When Ni3 P2 Pd1 (No. 189) is calculated with DFT (r2SCAN) (remark: the crystal is unstable), the energy released in the reaction with solid sulfur is 1.24 eV per S atom.